DFT results

formula & symmetry & theory & remark & total spin moment [μB per formula unit] \\
\hline
tetragonal NiHgRb$_2$Cl$_6$ & I4/mmm, #139 & HSE06 & - & 0.00 \\
rhombohedral Ba$_2$N (dibarium nitride) & R$\bar{3}$m, #166 & r²SCAN+rVV10 & - & 0.00 \\
orthorhombic ZnCoSb & Pnma, #62 & r2SCAN & - & 0.00 \\
orthorhombic Ru$_5$Ta$_3$ & Pbam, #55 & r2SCAN & - & 0.00 \\
rhombohedral Cu$_2$IrLa$_4$Si$_3$HCl & R3m, #160 & PBEsol & - & 0.00 \\
tetragonal Be$_{11}$C$_4$N$_2$ & P$\bar{4}$m2, #115 & r2SCAN & - & 0.00 \\
monoclinic TiGeO$_4$ & P2/c, #13 & PBEsol & - & 0.00 \\
tetragonal MoCs$_2$OF$_5$ & I4mm, #107 & HSE06 & another spin order may be lower & 1.00 \\
monoclinic H$_3$O$_{11}$V$_4$ & Pc, #7 & r²SCAN+U & - & 0.00 \\
orthorhombic Ag$_2$PO$_4$ & Fddd, #70 & r2SCAN & - & 1.00 \\
tetragonal Ta$_7$Sc$_2$O$_2$ & I4/mmm, #139 & r2SCAN & - & 0.00 \\
Zn4SI6 & R3 & r²SCAN+rVV10 & - & 0.00 \\
cubic W$_2$La$_3$Li$_3$O$_{12}$ & Ia$\bar{3}$d, #230 & r2SCAN & - & 0.00 \\
rhombohedral VZrHfSe$_6$ & R3, #146 & LDA & another spin order may be lower & 1.12 \\
tetragonal PdTi$_5$ & P4/mmm, #123 & r2SCAN & - & 0.00 \\
monoclinic NbOI$_3$ (niobium oxide triiodide) & C2, #5 & r²SCAN+rVV10 & - & 0.00 \\
tetragonal Sn$_2$TiO$_6$ & P4$_2$/mnm, #136 & r²SCAN+rVV10 & - & 0.00 \\
orthorhombic Rh$_3$CaSi$_2$ & Imma, #74 & r2SCAN & - & 0.00 \\
monoclinic Cu$_3$AsTe$_4$ & Cm, #8 & r²SCAN+rVV10 & - & 0.00 \\
beta-lead monoxide & - & r²SCAN+rVV10 & - & 0.00 \\
Ni6IrPt & P4/mmm & TM & - & 5.30 \\
hexagonal Au$_5$Mn & P$\bar{6}$2m, #189 & TM & other calculations of this phase find no net moment & 4.31 \\
Mn2WO7 & P-1 & r²SCAN+U+rVV10 & - & 0.00 \\
Fe2BiO & I41/amd & PBEsol & - & 0.00 \\